| formula | symmetry | case | theory | result |
|---|---|---|---|---|
| MnSiP5 | C2/m | - | DFT (r2SCAN) | static k value 22.0 |
| PtTiS2Se2 | P-3m1 | biaxially strained by -2.25% in the (11-20) plane | B3LYP | calculated VBM–CBM gap 0.48 eV |
| CsNdCuTe3 | Cmc21 | - | DFT (r2SCAN) | principal plasma energy ratio ħω_p,mid/ħω_p,max 0.27; fraction of incident solar radiation absorbed by a flat surface 72 %; quasi-static Q_LSPR (−ε1/ε2) at 1550 nm 0.04; R at 1550 nm 53 %; reflectance difference between polarizations at 1550 nm 37 points |
| CuSrGe | I4_1md | - | DFT (r2SCAN) | average Bader volume per Sr atom 19.3 Å^3; average Bader volume per Cu atom 20.9 Å^3; average Bader volume per Ge atom 28.5 Å^3 |